DFT results

Within PBEsol+DMFT, orthorhombic Nb3Ta2Mo in Amm2, orthorhombic is found to have an electronic specific heat coefficient Cel/T of 18.354 mJ/(mol K²).
cubic TiCr2 in Fd-3m, cubic (uniaxial strain ε = -1.2% along [111]) was studied in PBEsol+DMFT, where its electronic specific heat coefficient Cel/T equals 4.455 mJ/(mol K²).
Within PBEsol+DMFT, tetragonal Zr2Ti2PbSn in I4mm, tetragonal is found to have an electronic specific heat coefficient Cel/T of 21.588 mJ/(mol K²).
Co2B in C2/m was studied in PBEsol+DMFT, where its electronic specific heat coefficient Cel/T equals 27.702 mJ/(mol K²). Experiment gives Co2B (I4/mcm) a Sommerfeld coefficient of 13.401 mJ/(mol K²).
Hf2Mo2C3 in C2/m was studied in PBEsol+DMFT, where its electronic specific heat coefficient Cel/T equals 7.434 mJ/(mol K²).
tetragonal MgCdRh8Zn4Ge2 in I4/mmm, tetragonal was studied in PBEsol+DMFT, where its electronic specific heat coefficient Cel/T equals 15.34 mJ/(mol K²).
Within PBEsol+DMFT, Ti5Ru4Al in P4/mmm is found to have an electronic specific heat coefficient Cel/T of 13.52 mJ/(mol K²).
tetragonal Cr7Ir in P4/mmm, tetragonal (lattice fixed to that of Co7Ir) was studied in PBEsol+DMFT, where its electronic specific heat coefficient Cel/T equals 29.136 mJ/(mol K²).
hexagonal Nb4ZnAlC2 in P-6m2, hexagonal was studied in PBEsol+DMFT, where its electronic specific heat coefficient Cel/T equals 9.216 mJ/(mol K²).
tetragonal TiPt2Al in P4/mmm, tetragonal (-3% (001) biaxial strain) was studied in PBEsol+DMFT, where its electronic specific heat coefficient Cel/T equals 5.740 mJ/(mol K²).
orthorhombic YTiB4 in Immm, orthorhombic (lattice fixed to that of YZrB4) was studied in PBEsol+DMFT, where its electronic specific heat coefficient Cel/T equals 4.332 mJ/(mol K²).
orthorhombic ZnVO3 in Pnma, orthorhombic was studied in PBEsol+DMFT, where its electronic specific heat coefficient Cel/T equals 28.460 mJ/(mol K²).